Calculated properties

Ag16Be8Ge7RuO32 (I-4) by DFT-HSE06 => volume of the unit cell 1526 Å³, number of atoms in the cell 128
Mn2IrPd (C2/m) by DFT-PBEsol => unit-cell volume 107.5 Å³, number of formula units Z 2
MnWF6 (R-3) by DFT-PBE => conventional cell volume (hexagonal axes, Z = 3) 395.6 Å³, volume per atom 16.48 Å³
BeZnSnSiAs4 (I-4) by MACE-MPA-0 (machine-learned potential) => conventional cell volume 362.9 Å³, number of atoms in the cell 16
Sc2GeCl2 (R-3m) by vdW-DF3-opt2 => unit cell volume (hexagonal axes, 15 atoms) 328.1 Å³
Si3P4 (P31c) by N12 => unit-cell volume 546.8 Å³, number of atoms in the cell 28, volume per atom 19.53 Å³
CaCuS2 (P4/mmm) by SevenNet-l3i5 (machine-learned potential) => volume of the unit cell (4 atoms) 80.23 Å³, volume per atom 20.06 Å³
Sc3Ir2In (P4/mmm) by DFT-PBEsol => conventional cell volume 108.9 Å³, number of atoms in the cell 6
Mg2AsPSe6 (R3) by rVV10 => cell volume (hexagonal axes) 750.7 Å³, number of atoms in the cell 30
ZrVAl6 (P4/mmm) by MACE-MPA-0 (machine-learned potential) => volume of the unit cell 127.0 Å³, number of atoms in the cell 8, volume per atom 15.87 Å³
NaMgScTeO6 (P21) by DFT-r2SCAN => unit-cell volume (20 atoms) 218.2 Å³, volume per atom 10.91 Å³
CsPdO6Br (P312) by mBEEF => cell volume (Z = 1) 149.6 Å³